Computed values

Cs2RbTaTe4 (space group I-42m, no. 121) by r2SCAN+rVV10 → mean Bader charge (Cs) 0.77 e, mean Bader charge (Rb) 0.80 e, mean Bader charge (Ta) 1.48 e, mean Bader charge (Te) -0.96 e
Ba5In2Sb6 (space group Pbam, no. 55) by r2SCAN+rVV10 → mean Bader charge (Ba) 1.30 e, mean Bader charge (In) 0.32 e, mean Bader charge (Sb) -1.19 e
CsNbV2O8 (space group P21/m) by DFT (r2SCAN) → mean Bader charge (Cs) 0.92 e, mean Bader charge (Nb) 2.96 e, mean Bader charge (V) 2.28 e, mean Bader charge (O) -1.05 e
In2Nb3F9 (space group C2/m, no. 12) by DFT (r2SCAN) → mean Bader charge (In) 0.91 e, mean Bader charge (Nb) 1.67 e, mean Bader charge (F) -0.76 e
ZnSn2Se4 (space group C2, no. 5) by r2SCAN+rVV10 → mean Bader charge (Zn) 0.81 e, mean Bader charge (Sn) 1.09 e, mean Bader charge (Se) -0.75 e
SrCu5Al7 (space group Imm2, no. 44) by DFT (r2SCAN) → mean Bader charge (Sr) 1.19 e, mean Bader charge (Cu) -1.10 e, mean Bader charge (Al) 0.63 e
La2Pd3CuGa4 (space group P-4m2, no. 115) by DFT (r2SCAN) → mean Bader charge (La) 1.59 e, mean Bader charge (Pd) -1.02 e, mean Bader charge (Cu) -0.39 e, mean Bader charge (Ga) 0.07 e
GdNi4As2 (space group P42/mnm) by DFT (r2SCAN) → mean Bader charge (Gd) 1.57 e, mean Bader charge (Ni) -0.04 e, mean Bader charge (As) -0.71 e
HfRhAl2 (space group Cmcm, no. 63) by DFT (r2SCAN) → mean Bader charge (Hf) 1.53 e, mean Bader charge (Rh) -3.72 e, mean Bader charge (Al) 1.10 e
MoSi (space group P4/nmm, no. 129) by DFT (r2SCAN) → mean Bader charge (Mo) 0.16 e, mean Bader charge (Si) -0.16 e
chalcopyrite cadmium tin arsenide (space group I-42d, no. 122) by r2SCAN+rVV10 → mean Bader charge (Cd) 0.56 e, mean Bader charge (Sn) 0.84 e, mean Bader charge (As) -0.70 e
Ca2PtN2 (space group I4/mmm, no. 139) by DFT (r2SCAN) → mean Bader charge (Ca) 1.49 e, mean Bader charge (Pt) -0.07 e, mean Bader charge (N) -1.45 e
Mg2ZrZn (space group P4mm) by DFT (r2SCAN) → mean Bader charge (Mg) 0.86 e, mean Bader charge (Zr) -0.09 e, mean Bader charge (Zn) -1.63 e
RbK2MnCl6 (space group P2_1/c, no. 14) by r2SCAN+U+rVV10 → mean Bader charge (Rb) 0.86 e, mean Bader charge (K) 0.87 e, mean Bader charge (Mn) 1.63 e, mean Bader charge (Cl) -0.70 e
La4MgSi3O13 (space group P6_3, no. 173) by DFT (r2SCAN) → mean Bader charge (La) 2.22 e, mean Bader charge (Mg) 1.79 e, mean Bader charge (Si) 3.30 e, mean Bader charge (O) -1.58 e
SrCa4Co2N4 (space group P4/ncc, no. 130) by DFT (r2SCAN) → mean Bader charge (Sr) 1.43 e, mean Bader charge (Ca) 1.42 e, mean Bader charge (Co) 0.02 e, mean Bader charge (N) -1.79 e